Computed values

| crystal | space group | case | functional | result |
|---|---|---|---|---|
| CsLiS | #129 | - | PET-OMAD-S (machine-learned potential) | lowest optical phonon at the zone centre (negative if imaginary) 62.83 cm⁻¹ |
| ZrCo2P2 | #139 | - | HSE | lowest optical phonon at the zone centre (negative if imaginary) 151.2 cm⁻¹ |
| Fe3Pd3Pt2 | #47 | - | EAM (force field) | lowest optical phonon at the zone centre (negative if imaginary) 85.82 cm⁻¹ |
| KCaI2Br | #1 | - | r²SCAN | lowest optical phonon at the zone centre (negative if imaginary) 32.39 cm⁻¹; mean electronic relative permittivity 2.889; long-wavelength refractive index (mean over directions) 1.700 |
| NbW2Mo | #216 | - | GGA-PBEsol | lowest optical phonon at the zone centre (negative if imaginary) 181.6 cm⁻¹; electron-phonon coupling constant λ 0.253; electrons' mean free path at 300 K 17.15 nm |
| Lu2HfN3 | #164 | - | r²SCAN | lowest optical phonon at the zone centre (negative if imaginary) 100.3 cm⁻¹ |
| LiRuF6 | #149 | ε_biax = +2.4% in the (0001) plane, all other strains zero | SevenNet-l3i5+D3(BJ) (machine-learned potential) | lowest optical phonon at the zone centre (negative if imaginary) 106.1 cm⁻¹ |
| Lu4NO3 | Pm-3m | - | SevenNet-0 (machine-learned potential) | lowest optical phonon at the zone centre (negative if imaginary) 82.66 cm⁻¹ |